First-principles data

* SrCrF5 (C2/c, #15): r2SCAN+U isochoric heat capacity (50 K) 33.6 J/(mol K), isochoric heat capacity (100 K) 76.3 J/(mol K), isochoric heat capacity (200 K) 125.3 J/(mol K), isochoric heat capacity (298 K) 147.0 J/(mol K), isochoric heat capacity (600 K) 166.6 J/(mol K), isochoric heat capacity (1000 K) 171.5 J/(mol K)
* Zr4TiGa (P4/mmm, #123): PBEsol+DMFT electronic heat capacity coefficient γ 18.108 mJ/(mol K²)
* CeCr(BO3)2 (R-3): r2SCAN+U vibrational entropy (50 K) 11 J/(mol K), vibrational entropy (100 K) 39 J/(mol K), vibrational entropy (200 K) 102 J/(mol K), vibrational entropy (298 K) 157 J/(mol K), vibrational entropy (600 K) 288 J/(mol K), vibrational entropy (1000 K) 402 J/(mol K)
* ZrTiSi (P4/nmm, #129): PBEsol+DMFT electronic heat capacity coefficient γ 8.145 mJ/(mol K²)
* Ba3InSn8 (P3m1): r2SCAN energy above hull 134 meV/atom, cohesive energy 3.28 eV/atom, states at Fermi level 0.33 per eV per atom, unenhanced Sommerfeld coefficient 9.4 mJ/(mol K²), density 6.41 g/cm³, formation energy with spin-orbit coupling -0.397 eV/atom
* Ca3Pd2Ag (Cmmm, #65): r2SCAN energy above hull 23 meV/atom, cohesive energy 3.43 eV/atom, states at Fermi level 0.28 per eV per atom, unenhanced Sommerfeld coefficient 3.96 mJ/(mol K²), density 5.39 g/cm³
* Ca4Ta2O9 (P-3c1, #165): r2SCAN vibrational entropy (50 K) 16 J/(mol K), vibrational entropy (100 K) 68 J/(mol K), vibrational entropy (200 K) 189 J/(mol K), vibrational entropy (298 K) 294 J/(mol K), vibrational entropy (600 K) 520 J/(mol K), vibrational entropy (1000 K) 704 J/(mol K)
* BaSr2LaRh (P4/mmm, #123): r2SCAN energy above hull 109 meV/atom, cohesive energy 3.22 eV/atom, states at Fermi level 0.82 per eV per atom, unenhanced Sommerfeld coefficient 9.65 mJ/(mol K²), density 4.31 g/cm³
* NaNbS6 (Cc, #9): r2SCAN isochoric heat capacity (50 K) 43.2 J/(mol K), isochoric heat capacity (100 K) 98.4 J/(mol K), isochoric heat capacity (200 K) 155.2 J/(mol K), isochoric heat capacity (298 K) 176.0 J/(mol K), isochoric heat capacity (600 K) 192.8 J/(mol K), isochoric heat capacity (1000 K) 196.8 J/(mol K)
* BaZnF4 (Cmc21, #36): r2SCAN isochoric heat capacity (50 K) 34.8 J/(mol K), isochoric heat capacity (100 K) 78.0 J/(mol K), isochoric heat capacity (200 K) 120.0 J/(mol K), isochoric heat capacity (298 K) 134.4 J/(mol K), isochoric heat capacity (600 K) 145.2 J/(mol K), isochoric heat capacity (1000 K) 148.2 J/(mol K)
* SnGe3S4 (Pm): r2SCAN+rVV10 vibrational entropy (50 K) 39.2 J/(mol K), vibrational entropy (100 K) 102.4 J/(mol K), vibrational entropy (200 K) 206.4 J/(mol K), vibrational entropy (298 K) 278.4 J/(mol K), vibrational entropy (600 K) 412.0 J/(mol K), vibrational entropy (1000 K) 512.8 J/(mol K)
* Y8Ni2Ru (C2/m, #12): r2SCAN energy above hull 59 meV/atom, cohesive energy 4.61 eV/atom, states at Fermi level 0.93 per eV per atom, unenhanced Sommerfeld coefficient 24.0 mJ/(mol K²), density 5.61 g/cm³
* LaOsSi2 (P21/m, #11): r2SCAN, quasi-harmonic to first order, at constant pressure, with the electrons' part, if any heat capacity at constant pressure at 300 K by r2SCAN 91.6 J/(mol K)
* Ca2N (R-3m, #166): r2SCAN+rVV10 isochoric heat capacity (50 K) 9.9 J/(mol K), isochoric heat capacity (100 K) 31.5 J/(mol K), isochoric heat capacity (200 K) 56.4 J/(mol K), isochoric heat capacity (298 K) 65.1 J/(mol K), isochoric heat capacity (600 K) 72.3 J/(mol K), isochoric heat capacity (1000 K) 73.8 J/(mol K)
* V2MoPt8 (C2/m): r2SCAN energy above hull 50 meV/atom, cohesive energy 5.93 eV/atom, states at Fermi level 0.71 per eV per atom, unenhanced Sommerfeld coefficient 18.4 mJ/(mol K²), density 17.8 g/cm³, formation energy with spin-orbit coupling -0.423 eV/atom
* Ag2AuSn2 (P-1, #2): r2SCAN energy above hull 79 meV/atom, cohesive energy 3.12 eV/atom, states at Fermi level 0.31 per eV per atom, unenhanced Sommerfeld coefficient 3.70 mJ/(mol K²), density 9.77 g/cm³, formation energy with spin-orbit coupling 0.022 eV/atom